Formula & Symmetry & Theory & Result \\
\hline
SnGeO$_{4}$ & I4$_{1}$md & r²SCAN & unit cell volume 257.0 Å³; number of atoms in the cell 24; volume per atom 10.71 Å³ \\
Sc$_{2}$Al$_{2}$S$_{2}$F$_{7}$ & I4/mmm & r²SCAN & unit cell volume 366.6 Å³; number of atoms in the cell 26 \\